Simulation summary

| Crystal | Space group | Method | Distance to the next valence band [eV] |
|---|---|---|---|
| monoclinic Ga7Li2 | #8 | DFT (r2SCAN) | 0.03 |
| orthorhombic ZnHo2S4 | #62 | DFT (r2SCAN) | 0.00 |
| CsCaHfF7 | Cmcm | DFT (r2SCAN) | 0.00 |
| NaInTeSe | Cc | r2SCAN+rVV10 | 0.27 |
| triclinic C17H15NO5 | #2 | r2SCAN+rVV10 | 0.16 |
| orthorhombic GaBaLiO3 | #63 | DFT (r2SCAN) | 0.00 |
| ZnIn2Te3S | P1 | r2SCAN+rVV10 | 0.02 |
| triclinic C12H20N4O12P4 | #2 | r2SCAN+rVV10 | 0.00 |
| Cs2NaSmBr6 | Fm-3m | r2SCAN+rVV10 | 0.00 |
| monoclinic TiCuAgS3 | #11 | DFT (r2SCAN) | 0.52 |
| La2InAlO6 | P21/c | DFT (r2SCAN) | 0.00 |
| hexagonal Bi4CaSi3O13 | #173 | DFT (r2SCAN) | 0.00 |
| monoclinic C14H14N4O4Zn | #9 | r2SCAN+rVV10 | 0.00 |
| RbLiGeF6 | P312 | DFT (r2SCAN) | 0.00 |
| hexagonal Ni3Mg2O8 | #186 | r2SCAN+U | 0.00 |
| apatite-type V3Ca5O12Cl | - | DFT (r2SCAN) | 0.00 |
| orthorhombic SrSF | #64 | DFT (r2SCAN) | 1.19 |
| hexagonal MoWZn2N4 | #187 | DFT (r2SCAN) | 1.05 |
| orthorhombic SrBa2Na4As4 | #71 | r2SCAN+rVV10 | 0.08 |
| PbSc2Se4 | Pnma | r2SCAN+rVV10 | 0.00 |
| orthorhombic perovskite TiLaO2N | #74 | DFT (r2SCAN) | 0.06 |
| tetragonal Cs2TeI2Cl4 | #139 | r2SCAN+rVV10 | 0.76 |
| tetragonal AgCeNSe | #129 | DFT (r2SCAN) | 0.00 |
| triclinic C17H19ClN2O | #2 | r2SCAN+rVV10 | 0.10 |